Computed values

At the r²SCAN+rVV10 level, NbTaCS2 (space group P3m1, No. 156) shows an EFG V_zz (Ta) of -7.27 ×10²¹ V/m², a η of the EFG at Ta of 0.00, a Ta quadrupolar coupling constant C_Q (absolute value) of 557 MHz, a position of the highest-frequency peak in the tantalum NQR spectrum of 119 MHz, an EFG V_zz (Nb) of -3.18 ×10²¹ V/m² and a η of the EFG at Nb of 0.00.
According to DFT-r2SCAN, K4AtO6 (space group R-3c) has an EFG V_zz (At) of -3.25 ×10²¹ V/m², a η of the EFG at At of 0.00, an EFG V_zz (O) of 12.3 ×10²¹ V/m², a η of the EFG at O of 0.64, an O quadrupolar coupling constant C_Q (absolute value) of 7.60 MHz and a position of the highest-frequency peak in the oxygen NQR spectrum of 2.13 MHz.